Computed values

| Crystal | Space group | Theory | Remark | Total spin moment per formula unit [μB] |
|---|---|---|---|---|
| MnCoGe | P6<sub>3</sub>/mmc | PBEsol+SOC | - | 2.85 |
| NaMnPdO<sub>4</sub> | Imma | r²SCAN+U | - | 0.00 |
| Nb<sub>8</sub>Rh<sub>23</sub>Ir | P4/mmm | r2SCAN meta-GGA | - | 0.00 |
| KMnO₄ (potassium manganese oxide) | I4̄2m | r²SCAN+U | - | 0.00 |
| Sc<sub>2</sub>Pd<sub>2</sub>Pb | P4/mbm | r2SCAN meta-GGA | - | 0.00 |
| Co<sub>2</sub>As<sub>2</sub>O<sub>7</sub> | P2<sub>1</sub>/c | r²SCAN+U | - | 0.00 |
| Ta<sub>8</sub>Co | I4/mmm | r²SCAN+rVV10 | the magnetic order is undecided | 0.40 |
| Mg<sub>15</sub>Hf<sub>48</sub>BiN<sub>16</sub> | Fmm2 | r2SCAN meta-GGA | - | 0.00 |
| Hf<sub>2</sub>TiO<sub>6</sub> | Pbcn | r²SCANh | - | 0.00 |
| Cs2InAsTe | Pbcm | r²SCAN+rVV10 | - | 0.00 |
| MgMnIn4S8 | R3m | SCAN+rVV10 | other calculations of this phase find no net moment | 5.00 |
| AlSe | R3m | r²SCAN+rVV10 | - | 0.00 |
| Li<sub>2</sub>NiN | P6/mmm | DFT (PBEsol) | - | 0.00 |
| Na2ZnS2 | Ibam | r²SCAN+rVV10 | - | 0.00 |
| La<sub>3</sub>TiO<sub>6</sub> | Cmc2<sub>1</sub> | HSE06 hybrid DFT | - | 1.0 |
| TiO | P-62m | DFT (PBEsol) | - | 0.00 |
| BeW<sub>2</sub>CN<sub>2</sub> | R3m | r2SCAN meta-GGA | - | 0.00 |
| BaNbO<sub>2</sub>(OH)<sub>3</sub> | P1 | r²SCAN+rVV10 | - | 0.00 |
| KSn<sub>2</sub>SbSe<sub>6</sub> | P-31m | r2SCAN meta-GGA | - | 0.00 |
| TlAgO<sub>2</sub> | R-3m | r²SCAN+rVV10 | - | 0.00 |
| Y<sub>9</sub>N<sub>11</sub> | P4/mmm | r2SCAN meta-GGA | - | 0.00 |
| Bi<sub>2</sub>MnTiO<sub>6</sub> | P1 | r²SCAN+U | - | 0.00 |
| TlCdPuBr<sub>6</sub> | P-31c | r²SCAN+U | - | 5.00 |
| SrCd2Ge2 | I4/mmm | DFT (PBE) | - | 0.00 |